## C₁₁H₁₆N₂O₆Zn (#1)
r2SCAN+rVV10 results
electron density of states mass: 9.4 m_e
effective density of conduction states at 300 K: 7.3e+20 per cm³
distance to the next conduction band: 0.37 eV
hole mass: 5.7 m_e
hole density of states mass: 8.4 m_e
effective density of valence states at 300 K: 6.1e+20 per cm³